Au7In3 with Ga on 7 of 18 In sites by r2SCAN meta-GGA (remark: it fails the test of stability) -> volume change on forming from the elements -3.45 %, heat of formation -0.1413 eV/atom, energy above competing phases 0.0142 eV/atom
Ni3Ga4 with Cu on 5 of 24 Ni sites and Al on 16 of 32 Ga sites by r2SCAN meta-GGA -> volume change on forming from the elements -9.99 %, heat of formation -0.460 eV/atom, energy above competing phases 0.021 eV/atom
Ni3Sn4 with 3/9 of the Ni sublattice occupied by Ag by r2SCAN meta-GGA -> volume change on forming from the elements -7.80 %, heat of formation -0.135 eV/atom, energy above competing phases 0.031 eV/atom
Cu3Sn with 9/30 of the Cu sublattice occupied by Zn by r2SCAN meta-GGA (remark: it fails the test of stability) -> volume change on forming from the elements -5.65 %, heat of formation 0.0330 eV/atom, energy above competing phases 0.10 eV/atom